First-principles data

1. orthorhombic palladium monosilicide: HISS volume of the conventional unit cell 115.7 Å³, number of atoms in the cell 8
2. lithium titanium silicate (Li2TiSiO5) (No. 129): r²SCAN volume of the conventional unit cell (18 atoms) 181.4 Å³
3. SrAl2B2S7 (No. 155): rSCAN volume of the conventional unit cell (hexagonal axes, Z = 3) 961.9 Å³
4. BaMnNiP2 (No. 119): PBEsol volume of the conventional unit cell 174.8 Å³, number of atoms in the cell 10
5. Na3Ag3Bi2 (No. 166): r2SCAN+rVV10 volume of the conventional unit cell (hexagonal axes) 624.2 Å³, number of formula units Z 3, volume per atom 26.01 Å³
6. NiIr2Te4 (No. 227): r²SCAN volume of the conventional unit cell (Z = 8) 1288 Å³
7. Ga2SeS (No. 187): PBEsol+D3 volume of the conventional unit cell 178.9 Å³, number of formula units Z 2
8. MnNi2P (No. 225): PBE volume of the conventional unit cell (16 atoms) 184.6 Å³
9. Nb6CoAs2 (No. 189): r²SCAN volume of the conventional unit cell (9 atoms) 148.8 Å³
10. TiMnCrO6 (No. 149): MACE-MPA-0 (machine-learned potential) (remark: not the ground state) volume of the conventional unit cell (Z = 1) 90.70 Å³, volume per atom 10.08 Å³
11. Sr3NdMn2O8 (Amm2): r²SCAN volume of the conventional unit cell 364.0 Å³, number of atoms in the cell 28
12. AuCu (No. 166): EAM (force field) (remark: doubtful: it relaxed to a cell whose proportions differ from the given one's by over 8%) volume of the conventional unit cell (hexagonal axes, Z = 3) 83.45 Å³, volume per atom 13.91 Å³
13. Hf2CN4 (No. 164): LDA volume of the conventional unit cell (Z = 1) 82.72 Å³
14. C38-type manganese aluminum germanide: PBEsol volume of the conventional unit cell (Z = 2) 86.28 Å³, volume per atom 14.38 Å³
15. Zr10Co5Ir4CuSn2Bi8 (P2): r²SCAN volume of the conventional unit cell 624.0 Å³, number of atoms in the cell 30
16. Sc2InN3 (No. 12): SevenNet-0 (machine-learned potential) volume of the conventional unit cell (Z = 4) 286.4 Å³, volume per atom 11.93 Å³
17. Cs2MnFeC6N6 (Fm-3m): r²SCAN volume of the conventional unit cell (64 atoms) 1154 Å³
18. NaBi2 (No. 227): PBEsol volume of the conventional unit cell 803.5 Å³, number of formula units Z 8, volume per atom 33.48 Å³
19. Sc2Pd3Zn4 (C2/m): r²SCAN volume of the conventional unit cell (Z = 2) 279.9 Å³
20. Hf2SiGeO8 (No. 119): LDA volume of the conventional unit cell 261.8 Å³, number of atoms in the cell 24
21. Ag3Pt (No. 221): EAM (force field) volume of the conventional unit cell 63.72 Å³, number of atoms in the cell 4
22. alamosite (lead metasilicate): r²SCAN volume of the conventional unit cell 898.1 Å³, number of formula units Z 12
23. Na2CdSiS4 (No. 121): PBEsol volume of the conventional unit cell 383.0 Å³, number of formula units Z 2
24. Zr2Pd7 (No. 12): MACE-MPA-0 (machine-learned potential) volume of the conventional unit cell 306.4 Å³, number of atoms in the cell 18
25. calcium chloride (CaCl2) (No. 225): r2SCANh volume of the conventional unit cell 300.6 Å³, number of formula units Z 4
26. LaRhPtGeSi (No. 129): r²SCAN volume of the conventional unit cell 184.8 Å³, number of formula units Z 2
27. Nb4InC2O (No. 187): r²SCAN volume of the conventional unit cell 109.8 Å³, number of formula units Z 1
28. TaMoC2 (No. 160): HSE06 volume of the conventional unit cell (hexagonal axes) 127.9 Å³, number of atoms in the cell 12, volume per atom 10.66 Å³
29. InGa6As4Sb3 (Cm): PBEsol volume of the conventional unit cell 724.3 Å³, number of formula units Z 2
30. ZrS (P4/nmm): SevenNet-l3i5 (machine-learned potential) volume of the conventional unit cell (Z = 2) 72.58 Å³
31. LaMnSb3 (No. 57): r2SCAN+rVV10 volume of the conventional unit cell 520.0 Å³, number of formula units Z 4
32. Hf3Si5 (No. 189): r²SCAN volume of the conventional unit cell 129.3 Å³, number of atoms in the cell 8